Computed values

Crystal  Space group  System  Functional  Remark  Result  experimental value
Zr5ReOs4  R-3m  -  PBEsol  -  net magnetic moment 0.00 μB per atom  -
Sr₆TeSe₃S₂  #12  -  r2SCAN+rVV10  -  calculated least direct gap 2.43 eV; calculated band gap with spin-orbit coupling 2.18 eV  -
NdCl3·6H2O  P2/c  -  r2SCAN+rVV10  -  shear modulus 10.2 GPa; Young's modulus 27.2 GPa; Poisson ratio 0.33; density 2.42 g/cm³; hydrostatic bulk modulus 25.5 GPa; universal anisotropy index 0.54  density = 2.282 g/cm³ (monoclinic)
C₁₇H₁₃ClFNO₃  #2  -  r2SCAN+rVV10  -  field gradient Vzz (N) -8.12 ×10²¹ V/m²; field gradient's asymmetry (N) 0.25; quadrupole coupling size (N) 4.02 MHz; highest NQR line (N) 3.26 MHz; field gradient Vzz (Cl) 36.2 ×10²¹ V/m²; field gradient's asymmetry (Cl) 0.17  -
Sn3GeTe4  R-3m  -  r2SCAN+rVV10  -  net magnetic moment 0.00 μB per atom  -
P-copper(I) tetrathiomolybdate  -  N_S, Δμ at the growth limit of lowest defect ΔH_f  r2SCAN+rVV10 with HSE06 band edges  -  formation energy with Fermi level at valence band top (charge +1) 3.04 eV; formation energy with Fermi level at valence band top (charge 0) 2.83 eV; formation energy with Fermi level at valence band top (charge -1) 3.73 eV  -
ZnSO4·H2O  C2/c  at 300 K  r2SCAN  -  median speed (heat carriers) 2.6 km/s  -
SnIr₂O₇  #6  -  r2SCAN+rVV10  the magnetic order is undecided  net magnetic moment 0.03 μB per atom  -
CoAuS₂ (011̄2)  #166  S-terminated, with CoAu beneath, from the bulk band edges  HSE06  -  surface electron affinity 4.62 eV  -
Cs₂Mg₃S₄  #72  -  r2SCAN+rVV10  -  nearest neighbours (Mg–S) 2.43 Å; nearest neighbours (Cs–S) 3.58 Å  -
CuHPO4  R-3  -  r2SCAN+U  -  Curie Weiss temperature -0.39 K  -
FeRh₂Pt (100)  #119  thickness t = 5.7 Å  SevenNet-0 (machine-learned potential)  -  surface energy 2.21 J/m²  -
BaSiN₂  #64  -  r2SCAN  -  highest polar longitudinal frequency 1065 cm-1  -
BaRh₄Sn₆  #121  -  vdW-DF3-opt2  -  density of states within about 0.4 eV of the Fermi level 0.340 states/eV per atom  -
C₁₂H₁₈CdN₁₀O₁₀P₂  #2  -  r2SCAN+rVV10  -  electrons per atom (filled shells, O 2p) 5.1; band centre from the valence band top (filled shells, O 2p) -2.90 eV; electrons per atom (filled shells, N 2p) 3.4; band centre from the valence band top (filled shells, N 2p) -4.00 eV; electrons per atom (filled shells, H 1s) 0.5; band centre from the valence band top (filled shells, H 1s) -6.24 eV  -
film of Au (100) (Fm3̄m) on BaZrO₃ (100) (Pm3̄m)  -  -  r2SCAN+rVV10  -  shortest distance across 2.55 Å; interface dipole 1.50 eV  -
Si₀.₆₅P₀.₁₅Ca₀.₁Y₀.₁O₁.₉₂₅ glass  -  -  r2SCAN+rVV10  a learned potential made the glass  Cahill-Pohl minimum thermal conductivity at 300 K 0.97 W/(m K); Cahill-Pohl minimum thermal conductivity at high temperature 1.1 W/(m K); longitudinal speed of sound 5.23 km/s; transverse speed of sound 3.15 km/s  -
Ba₂EuUO₆  #14  -  r2SCAN  -  magnetisation 0.48 T; spin polarisation at Fermi level 100 %  -
PdSO3  P21/m  at 600 K  r2SCAN+rVV10  -  frequency below which heat is carried in 100 nm grains (50%) 63 cm-1  -
MgZn₃Se₄  #215  N_Se  r2SCAN with HSE06 band edges  further charges may be stable  zero phonon line (electron capture at charge 0) 2.37 eV; relaxation energy (electron capture at charge 0) 0.76 eV; mean phonon energy (electron capture at charge 0) 16 meV; lower bound on the Huang Rhys factor (electron capture at charge 0) 46.7; classical barrier to nonradiative capture (electron capture at charge 0) 0.86 eV; emission peak if radiative (electron capture at charge 0) 1.61 eV  -
Ca₅Ga₆O₁₄  #36  Oᵢ  r2SCAN with HSE06 band edges  -  zero phonon line (electron capture at charge -1) 2.46 eV; relaxation energy (electron capture at charge -1) 1.77 eV; mean phonon energy (electron capture at charge -1) 55 meV; lower bound on the Huang Rhys factor (electron capture at charge -1) 32.4; classical barrier to nonradiative capture (electron capture at charge -1) 0.07 eV  -
BeB₂S₄  #84  -  r2SCAN  -  volume 24.0 Å³ per atom  -
Pa2IBr8  C2/m  -  r2SCAN+rVV10  -  magnetisation 0.026 T  -
CoGa₃  #136  -  r2SCAN  -  colour CIELAB (L*) 75; colour CIELAB (a*) 0.00; colour CIELAB (b*) -3; colour CIELAB (C*) 3  -